1. Fd-3m PrMg2(111)/P6_3/mmc InSe(0001): r2SCAN+rVV10 (remark: this method failed a lab check: work of separation) work of separation 1.79 J/m²
2. AgCuFeF6 in C2/c, at 300 K: r2SCAN+U cubic forces at classical thermal displacements percent of harmonic 23, four phonon percent of heat carrying phonons scattering 18, tunnelling percent of conductivity 34
3. CrVZrN3 in P3m1: PBEsol+DMFT calculated band gap 0.00 eV
4. LaMgPd in Pnma: r²SCAN elastic constant (C44) 25.7 GPa, elastic constant (C55) 20.3 GPa, elastic constant (C66) 22.1 GPa
5. C16H15NOS in P1: r2SCAN+rVV10 energy above hull 196 meV/atom, cohesive energy 5.02 eV/atom, density 1.45 g/cm³
6. Ga3AlAs4 in P-4m2: r²SCAN lowest optical phonon at the zone centre (negative if imaginary) 71.69 cm⁻¹, mean lattice thermal conductivity at 300 K 35.11 W/(m K), lattice thermal conductivity across the c axis at 300 K 37.10 W/(m K), lattice thermal conductivity along the c axis at 300 K 31.13 W/(m K), mean lattice thermal conductivity at 300 K with a single isotope of each element 35.73 W/(m K)
7. Rh2IrGe4 in C2/m: r²SCAN energy of formation -0.38 eV/atom
8. ZnGa2S4 in I-42m: r²SCAN elastic constant (C11) 82.0 GPa, elastic constant (C12) 51.4 GPa, elastic constant (C13) 34.6 GPa, elastic constant (C33) 76.9 GPa, elastic constant (C44) 39.6 GPa, elastic constant (C66) 57.6 GPa
9. Ag32RhSn7Se32 in Cm: r2SCAN+rVV10 (remark: the magnetic order is undecided) largest atomic moment 0.32 μB, magnetisation 0.00 T, lead of parallel spins over the best other order -1 meV per magnetic atom
10. Ge3Si2 in R-3m: PBEsol volume 21.6 Å³/atom
11. Sr2Sb2O2S3 in C2/m, -1.2% biaxial strain in the (001) plane: PBEsol (remark: without LO-TO splitting) top optical phonon 625 cm-1
12. Al4TiO8 in C2/m, O vacancy, site 4i at 0.36 0 0.54: r2SCAN with HSE06 band edges (remark: further charges may be stable) transition level above valence band (+2/+1) 3.19 eV, transition level below conduction band (+2/+1) 0.98 eV
13. SrAu4Sn in F-43m: r²SCAN states at the Fermi level per eV per atom of its element (Sr 4d) 0.18, states at the Fermi level per eV per atom of its element (Au 5d) 0.049, states at the Fermi level per eV per atom of its element (Sn 5s) 0.048, states at the Fermi level per eV per atom of its element (Sn 5p) 0.50
14. CaNpO2(SeO3)2 in P-1: r2SCAN+U energy of formation -2.11 eV/atom
15. Ca3N2 in Ia-3: r²SCAN mean Bader charge (Ca) 1.38 e, mean Bader charge (N) -2.07 e
16. Al4SnSe7 in Pc, hole self-trapping: r2SCAN+rVV10 trapping energy 0.23 eV, level above valence band 0.74 eV, distortion energy 0.51 eV
17. zincblende ZnS, Eu_Zn center: HSE06 zero phonon line (electron capture at charge +1) 2.43 eV, relaxation energy (electron capture at charge +1) 0.36 eV, mean phonon energy (electron capture at charge +1) 36 meV, lower bound on the Huang Rhys factor (electron capture at charge +1) 9.9, classical barrier to nonradiative capture (electron capture at charge +1) 2.97 eV, emission peak if radiative (electron capture at charge +1) 2.07 eV
18. CaMgLaAg in P4mm, Cd_Mg center, 1 out of 8: PET-MAD-S 1.6 (machine-learned potential) substitution energy -0.54 eV
19. AgW(PO4)2 in C2/m: r2SCAN+U hole mass (at 2° from the normal to the ab plane) 2.6 m_e, hole mass (at 2° from a) 9.8 m_e, hole mass (along b) 19 m_e
20. MgZn4O5 in I-4: r²SCAN volume 11.8 Å³/atom
21. ZnPdF6 in R-3, In on Zn's site: r2SCAN with HSE06 band edges (remark: further charges may be stable) zero phonon line (hole capture at charge 0) 2.43 eV, relaxation energy (hole capture at charge 0) 0.86 eV, mean phonon energy (hole capture at charge 0) 52 meV, lower bound on the Huang Rhys factor (hole capture at charge 0) 16.4, classical barrier to nonradiative capture (hole capture at charge 0) 0.73 eV, emission peak if radiative (hole capture at charge 0) 1.58 eV
22. AgBiMo2O8 in I-4m2: r²SCAN largest electrons' part of the Pockels coefficient 1.85 pm/V
23. TaIrCoAl in R3m, -3% (110) biaxial strain: PBEsol+SOC largest spin moment on one atom 1.204 μB, largest orbital moment on one atom, in size 0.051 μB
24. CoAu5Zn6 in C2/m: r²SCAN electrons per atom (filled shells, Co 3d) 7.9, band centre from the Fermi level (filled shells, Co 3d) -2.41 eV, electrons per atom (filled shells, Au 5d) 9.8, band centre from the Fermi level (filled shells, Au 5d) -5.25 eV, electrons per atom (filled shells, Zn 3d) 10, band centre from the Fermi level (filled shells, Zn 3d) -7.87 eV